DFT results

At the r²SCAN+rVV10 level, Sr2RuH6 in Fm-3m shows a magnetic moment of 0.00 μB/atom. According to r²SCAN+rVV10, a Mo(110) coating on Ni2B(101) (remark: this method failed its lab check) has a work of separation of 4.88 J/m², a work of adhesion (at most twice the metal's surface energy) of 4.88 J/m² and a contact angle of 63 degrees. According to r²SCAN+rVV10, Rb3Ru2Cl9 in P63/mmc has an energy above hull of 0.0 meV/atom, a cohesive energy of 3.51 eV/atom and a density of 3.63 g/cm³. At the HSE06 level, NaCuO in I4/mmm shows a formation energy of -1.04 eV/atom. At the r²SCAN+rVV10 level, Ga3ZrI7 in Cm shows a field gradient Vzz (Zr) of -0.61 ×10²¹ V/m², a field gradient's asymmetry (Zr) of 0.46, a quadrupole coupling size (Zr) of 2.60 MHz and a highest NQR line (Zr) of 0.752 MHz. According to r²SCAN, the (100) surface of Mg2Si in Pnma (ending in Mg over Mg and 2 Si) has a surface energy of 0.74 J/m2. According to the RPA on formation and cohesion (on r²SCAN's orbitals), IrCu3 in R-3m has a formation energy by the RPA of 0.05 eV per atom and a cohesive energy by the RPA of 4.20 eV per atom. At the r²SCAN level, the interface between VSi2 and Si(100), with Pd segregated at the interface shows an interface energy of 1.35 J/m². At the HSE06 level, MgCo2F6 in R3 shows a sizes of the largest moments within atomic spheres (Co) of 2.66 μB. According to r²SCAN + SOC, PtSnTe in Pca21 (remark: The undoped crystal's own electrons and holes change the coefficient by 10 μV/K or more up to 10¹⁹ per cm³ at 300 K, up to 10²⁰ at 600 K and up to 10²⁰ at 900 K, and the second set's often at heavier doping and lower temperature too. Those values hang on the gap, and on giving electrons and holes the same relaxation time. r2SCAN usually makes a gap too narrow. HSE06 gives these bands a gap of 0.17 eV) has a undoped Seebeck coefficient (c, 300 K) of 41 μV/K, a undoped Seebeck coefficient (c, 600 K) of 46 μV/K and a undoped Seebeck coefficient (c, 900 K) of 14 μV/K. At the PET-OMAD-S (machine-learned potential) level, LaSc4Ga5 in P4/mmm shows a bulk modulus of 75 GPa. According to HSE06, NiAs-type CrSe in P63/mmc has a calculated gap of one spin of 2.90 eV. At the r²SCAN+rVV10 with HSE06 band edges level, 4H SiC(11-20) on cubic Lu2O3(100) shows a valence offset (film less substrate) of 1.74 eV and a conduction offset (film less substrate) of -0.84 eV. At the r²SCAN with HSE06 band edges level, a selenium monovacancy in Sr2Bi2O2Se3 in C2/m (Wyckoff site 4i, x = 0.37, y = 0, z = 0.29) (remark: further charges may be stable) shows an emission width at 300 K (electron capture at charge +2) of 0.33 eV. At the r²SCAN level, K5AuBi2 in R-3m shows a volume of 38.6 Å³/atom. According to HSE06, CdZn4Se4S in I-4 has a calculated band gap of 2.38 eV. According to r²SCAN, zinc-blende CoN (spin-unpolarized) has a formation energy of 0.14 eV/atom. According to r²SCAN, BaRuGaP in P4/nmm has an absorption of a small sphere in water (400 to 700 nm) of 25 μm²/μm³ and an absorption of a small sphere in water (700 to 1350 nm) of 6.5 μm²/μm³. At the r²SCAN+rVV10 with HSE06 band edges level, an oxygen-for-antimony substitution in Ba2ZnSb2 in Ibam (under the most favorable growth conditions for the defect) (remark: further charges may be stable) shows a formation energy with Fermi level in mid gap of 2.07 eV. According to Hartree-Fock, Hf2ZrSnO8 in P-42m has a volume of 11.1 Å³/atom. At the r²SCAN + SOC level, mobile electrons in Ba2Pd(PO4)2 in C2/m shows a Seebeck coefficient at 300 K (doping 1e+18 per cm³) of -724 μV/K, a Seebeck coefficient at 300 K (doping 1e+19 per cm³) of -526 μV/K, a Seebeck coefficient at 300 K (doping 1e+20 per cm³) of -326 μV/K and a Seebeck coefficient at 300 K (doping 1e+21 per cm³) of -115 μV/K. At the r²SCAN with HSE06 band edges level, As on Te's site in OsTe2 in Pnnm shows a unpaired electrons (charge +1) of 0.00, a unpaired electrons (charge 0) of 1 and a unpaired electrons (charge -1) of 0.00. According to r²SCAN, TiNi9Ga2 in P4/mmm has a field gradient Vzz (Ti) of 0.46 ×10²¹ V/m², a field gradient's asymmetry (Ti) of 0.00, a quadrupole coupling size (Ti) of 2.76 MHz, a highest NQR line (Ti) of 0.592 MHz, a field gradient Vzz (Ga) of 0.08 ×10²¹ V/m² and a field gradient's asymmetry (Ga) of 0.00. At the GGA-PBEsol level, Ti2Zn2Sn in Cmmm (fixed Sc2Zn2Sn cell) shows a density of states within about 0.2 eV of the Fermi level of 0.801 states/eV per atom, a Drude plasma energy (mean over directions) of 2.610 eV and a resistivity times mean free path, ρλ (mean over directions) of 18.16 10⁻¹⁶ Ω m². According to r²SCAN, HfZrMoCu in F-43m has a states at the Fermi level of 0.66 per eV per atom. At the PET-MAD-S 1.6 (machine-learned potential) level, AgHg2InSe4 in Fmm2 shows a volume of 28.9 Å³/atom. According to r²SCAN, Ti4AuGeC2 in P-6m2 has a colour CIELAB (L*) of 76, a colour CIELAB (a*) of -5, a colour CIELAB (b*) of 5 and a colour CIELAB (C*) of 7. At the r²SCAN+rVV10 level, triclinic HfZrO4(001) [baddeleyite (001)] covered by α-Ga(001) (remark: this method failed a lab check: work of separation) shows a work of separation of 0.86 J/m². According to r²SCAN, BaCr5Se8 in C2/m has a shear modulus of 32.4 GPa, a Young's modulus of 82.7 GPa, a Poisson ratio of 0.28, a density of 5.63 g/cm³, a hydrostatic bulk modulus of 60.8 GPa and a universal anisotropy index of 0.31. According to r²SCAN, Hf3ZrCo2 in Pmc21 has a states at the Fermi level per eV per atom of its element (Hf 5d) of 0.64, a states at the Fermi level per eV per atom of its element (Zr 4d) of 0.72 and a states at the Fermi level per eV per atom of its element (Co 3d) of 0.55. At the r²SCAN level, Pd8Ag in I4/mmm shows a magnetisation of 0.16 T and a spin polarisation at Fermi level of -25 %. At the r²SCAN level, La2Rh5As2 in P4/mmm shows a field gradient Vzz (As) of 14.0 ×10²¹ V/m², a field gradient's asymmetry (As) of 0.00, a quadrupole coupling size (As) of 105 MHz and a highest NQR line (As) of 52.7 MHz.